{"formula": "FeV₂S₆", "sg": "C2/m", "case": "-1% uniaxial strain along [010]", "xc": "PBEsol+DMFT", "electronic heat capacity coefficient γ [mJ/(mol K²)]": 9.216}
{"formula": "TiNi₄Pt", "sg": "F-43m", "case": "at 10 GPa", "xc": "PBEsol+DMFT", "electronic heat capacity coefficient γ [mJ/(mol K²)]": 20.232}
{"formula": "ZnVN₂", "sg": "R-3m", "xc": "PBEsol+DMFT", "electronic heat capacity coefficient γ [mJ/(mol K²)]": 8.924}
{"formula": "ordered Ta₀.₅Nb₁.₅Ni", "sg": "Fmm2", "case": "on the lattice of TaW3Ni2", "xc": "PBEsol+DMFT", "electronic heat capacity coefficient γ [mJ/(mol K²)]": 9.189}
{"formula": "MgCoNi₂C", "sg": "P4/mmm", "xc": "PBEsol+DMFT", "electronic heat capacity coefficient γ [mJ/(mol K²)]": 11.285}
{"formula": "PtRh₂Zn", "sg": "Cmmm", "xc": "PBEsol+DMFT", "electronic heat capacity coefficient γ [mJ/(mol K²)]": 10.156}
{"formula": "Nb₄InB₂P", "sg": "P-6m2", "xc": "PBEsol+DMFT", "electronic heat capacity coefficient γ [mJ/(mol K²)]": 5.656}
{"formula": "NbV₄Mn₅ (110) surface", "sg": "P4/mmm", "case": "4.1 Å film", "xc": "PBEsol+DMFT", "electronic heat capacity coefficient γ [mJ/(mol K²)]": 96.30}
{"formula": "TaNiCo₄", "sg": "F-43m", "case": "on the lattice of TaIrCo4", "xc": "PBEsol+DMFT", "electronic heat capacity coefficient γ [mJ/(mol K²)]": 70.92}
{"formula": "Mo₂BSi", "sg": "P6₃/mmc", "xc": "PBEsol+DMFT", "electronic heat capacity coefficient γ [mJ/(mol K²)]": 4.252}
{"formula": "Nb₂Au₃", "sg": "I4/mmm", "xc": "PBEsol+DMFT", "electronic heat capacity coefficient γ [mJ/(mol K²)]": 9.200}
{"formula": "InCoS₂", "sg": "R-3m", "case": "on the lattice of AuCoS2", "xc": "PBEsol+DMFT", "electronic heat capacity coefficient γ [mJ/(mol K²)]": 2.880}
{"formula": "BaNi2SnSb", "sg": "P4/nmm", "xc": "PBEsol+DMFT", "electronic heat capacity coefficient γ [mJ/(mol K²)]": 10.100}
{"formula": "Fe₂C", "sg": "I4/mcm", "xc": "PBEsol+DMFT", "electronic heat capacity coefficient γ [mJ/(mol K²)]": 42.21}
{"formula": "MgCu2WN4", "sg": "I-42m", "case": "+3% uniaxial strain along [100]", "xc": "PBEsol+DMFT", "electronic heat capacity coefficient γ [mJ/(mol K²)]": 11.200}
{"formula": "Mn₂B₂Ge", "sg": "Cmmm", "xc": "PBEsol+DMFT", "electronic heat capacity coefficient γ [mJ/(mol K²)]": 29.460}
{"formula": "Hf₃TiC₂N₂", "sg": "Cmmm", "xc": "PBEsol+DMFT", "electronic heat capacity coefficient γ [mJ/(mol K²)]": 5.720}
{"formula": "CoCrN₂", "sg": "P6₃mc", "xc": "PBEsol+DMFT", "electronic heat capacity coefficient γ [mJ/(mol K²)]": 15.268}
{"formula": "Ti₂PdAl₃", "sg": "R-3m", "xc": "PBEsol+DMFT", "electronic heat capacity coefficient γ [mJ/(mol K²)]": 24.258}
{"formula": "Co₃Zn (110) surface", "sg": "P4/mmm", "case": "7.1 Å film", "xc": "PBEsol+DMFT", "electronic heat capacity coefficient γ [mJ/(mol K²)]": 79.04}
{"formula": "Zr₃IrCo₂", "sg": "P-3m1", "case": "on the lattice of Ti3IrCo2", "xc": "PBEsol+DMFT", "electronic heat capacity coefficient γ [mJ/(mol K²)]": 17.310}
{"formula": "SrNi₂Ga₂ (100) surface", "sg": "P4/nmm", "case": "4.2 Å film", "xc": "PBEsol+DMFT", "electronic heat capacity coefficient γ [mJ/(mol K²)]": 8.785}
{"formula": "Zn₂Fe₃Ge", "sg": "R-3m", "xc": "PBEsol+DMFT", "electronic heat capacity coefficient γ [mJ/(mol K²)]": 101.40}
{"formula": "Heusler Ni₂TiAl", "observed": "Sommerfeld coefficient 13.368 mJ/(mol K²) (Heusler)", "xc": "PBEsol+DMFT", "electronic heat capacity coefficient γ [mJ/(mol K²)]": 9.936}
{"formula": "Pt4PdCo7", "sg": "P-1", "xc": "PBEsol+DMFT", "electronic heat capacity coefficient γ [mJ/(mol K²)]": 226.9}
{"formula": "cubic BaNbO₃", "case": "+2% biaxial strain in the (110) plane, other dimensions held", "xc": "PBEsol+DMFT", "electronic heat capacity coefficient γ [mJ/(mol K²)]": 4.960}
{"formula": "TaFeN4", "sg": "P21212", "case": "on the lattice of FeRuN4", "xc": "PBEsol+DMFT", "electronic heat capacity coefficient γ [mJ/(mol K²)]": 14.220}
{"formula": "Hf₃Ru₂Ir", "sg": "P4/mmm", "xc": "PBEsol+DMFT", "electronic heat capacity coefficient γ [mJ/(mol K²)]": 7.020}
{"formula": "Ti₄Al", "sg": "I4/m", "case": "on the lattice of Zr4Al", "xc": "PBEsol+DMFT", "electronic heat capacity coefficient γ [mJ/(mol K²)]": 35.905}
{"formula": "VPdCoNi", "sg": "Pmmm", "xc": "PBEsol+DMFT", "electronic heat capacity coefficient γ [mJ/(mol K²)]": 7.152}
{"formula": "VPt4Se8Te2", "sg": "P3m1", "xc": "PBEsol+DMFT", "electronic heat capacity coefficient γ [mJ/(mol K²)]": 57.46}
{"formula": "WRu", "sg": "Pmma", "xc": "PBEsol+DMFT", "electronic heat capacity coefficient γ [mJ/(mol K²)]": 4.948}